Crystal	Symmetry	Theory	Remark	Result
CrIn3O6	No. 148	r2SCAN+U	-	net moment 0.00 μB per formula unit
BaSm2PdO5	P4/mbm	DFT (r2SCAN)	4f moments left out	total spin moment per formula unit 0.00 μB
Cd4RbP3	No. 166	r2SCANh	-	magnetic moment per formula unit 0.00 μB
Ni3Pt2CoFe6	No. 99	DFT (r2SCAN)	another spin order may be lower	magnetic moment 22.15 μB/formula unit
cadmium orthovanadate	No. 26	PBE+U	-	net moment per formula unit 0.00 μB
Ga2Bi2Te5	No. 164	rev-vdW-DF2	-	magnetic moment per formula unit 0.00 μB
cubic chromium(III) nitride	-	DFT (PBEsol)	not the ground state	magnetic moment 1.80 μB per formula unit
NbCrTe5	P21/m	DFT (r2SCAN)	other calculations of this phase find no net moment	net magnetic moment 2.95 μB per formula unit
TiZrScB6	No. 183	DFT (r2SCAN)	-	total magnetic moment per formula unit 0.00 μB
inverse perovskite Sr3SbN	-	r2SCAN+rVV10	-	net moment 0.00 μB/formula unit
TaTiCo6	Cmmm	DFT (r2SCAN)	doubtful; another spin order may be lower	magnetic moment 6.83 μB per formula unit
Li2MnV3O8	R3	r2SCAN+U	-	net moment per formula unit 0.00 μB
D024 Pd3Hf	No. 194	DFT (r2SCAN)	-	net moment 0.00 μB/formula unit
Pd7Te	No. 225	DFT (r2SCAN)	-	magnetic moment per formula unit 0.00 μB
MgSiO3	R-3c	DFT (PBE)	-	magnetic moment per formula unit 0.00 μB
V3HfO8	No. 6	SCAN	another spin order may be lower	total magnetic moment 3.0 μB per formula unit
CaLaO4N	No. 8	hybrid DFT (HSE06)	-	total magnetic moment 0.00 μB/formula unit
YLi3N2	No. 206	DFT (r2SCAN)	-	magnetic moment per formula unit 0.00 μB
In2CdGeN4	No. 31	r2SCAN+rVV10	-	magnetic moment 0.00 μB/formula unit
Mn2Sr2BaSi4O14	No. 5	hybrid DFT (HSE06)	-	total magnetic moment 8.00 μB/formula unit
Sn2Fe5Si	No. 65	BEEF-vdW	not the ground state	total spin moment 1.74 μB per formula unit
BeGeP2	No. 122	r2SCAN+rVV10	-	magnetic moment 0.00 μB per formula unit
IrGdSr2O6	No. 12	DFT (r2SCAN)	-	total spin moment per formula unit 5.0 μB
OsNa5O6	No. 12	DFT (r2SCAN)	-	magnetic moment 0.00 μB per formula unit
gallium sesquitelluride	No. 58	r2SCAN+rVV10	-	net moment per formula unit 0.00 μB
CeLiCs2Br6 elpasolite	-	DFT (r2SCAN)	-	total spin moment 1.0 μB per formula unit
Na4CuO3	Cc	PBEsol0	-	total spin moment 1.00 μB per formula unit
VO2F	Cc	DFT (r2SCAN)	-	net moment 0.00 μB per formula unit
Ni3Zr3Sb4	No. 220	DFT (r2SCAN)	-	net moment per formula unit 0.00 μB
Cu7Ag2O8	No. 12	DFT (r2SCAN)	the magnetic order is undecided	magnetic moment 0.00 μB/formula unit
Ir5Pt6Cu4	P-3m1	DFT (r2SCAN)	-	net moment per formula unit 0.00 μB
Ru2Sr2O7	No. 227	DFT (r2SCAN)	-	total spin moment 0.17 μB per formula unit